* Ba$_{3}$TaP$_{3}$O (Pnma, #62): r2SCAN+rVV10 bulk modulus 46 GPa
* Ni2AuSn (Fm-3m): r²SCAN bulk modulus 167 GPa